Simulation summary

When Y5Al4 (space group C2/m) is calculated with DFT (r2SCAN), the 4d-projected local density of states at the Fermi level per eV per yttrium atom is 0.65 and the 3p-projected local density of states at the Fermi level per eV per aluminum atom is 0.25.
We ran hybrid DFT (HSE06) on BaHo2CuO5 (space group Pnma) (remark: 4f levels left out) and found that its theoretical band gap is 3.75 eV.
We ran r2SCAN+rVV10 on CsNaPtCl6 (space group P312) and found that its nearest-neighbour Pt–Cl distance is 2.33 Å, its nearest-neighbour Na–Cl distance is 2.74 Å and its nearest-neighbour Cs–Cl distance is 3.41 Å.
We ran DFT (r2SCAN) on Ca2SnTe3 (space group P-3m1) and found that its E_f is -1.34 eV/atom.
When BaCeAgSeS2 (space group Cmcm) is calculated with r2SCAN+rVV10, the Ag 4d orbital occupancy per atom is 9.7, the Ag 4d-band center vs. VBM (occupied states) is -4.97 eV, the Ba 5p orbital occupancy per atom is 6.0, the Ba 5p-band center vs. VBM (occupied states) is -13.82 eV, the Ce 5d orbital occupancy per atom is 1.8 and the Ce 4f orbital occupancy per atom is 1.3.
We ran a thermal average over PBEsol's bands (fitted to HSE06's, with spin-orbit coupling) on Rb2GeTeO6 (space group R3) and found that its m*_h,cond (HSE06 bands) is 7.012 m₀.
We ran DFT (r2SCAN) on InSe3 (space group P1) (remark: signs depend on the cell's orientation) and found that its SHG tensor component d11 is -108 pm/V, its SHG tensor component d22 is 91.6 pm/V, its SHG tensor component d13 is 44.3 pm/V, its SHG tensor component d12 is 44.3 pm/V, its SHG tensor component d33 is 40.8 pm/V and its SHG tensor component d16 is -23.5 pm/V.
When Sc3Pb (space group Pm-3m) is calculated with HISS (remark: without LO-TO splitting), the top zone-centre optical mode is 197 cm^-1.